Calculated properties

CeRu4As12 in Im-3, at 300 K by DFT-r2SCAN => frequency below which heat is carried (50%) 81 cm-1, frequency below which heat is carried (90%) 184 cm-1
marcasite-type FeSe2 in Pnnm, No. 58, at 600 K by DFT-r2SCAN => frequency below which heat is carried (50%) 120 cm-1, frequency below which heat is carried (90%) 202 cm-1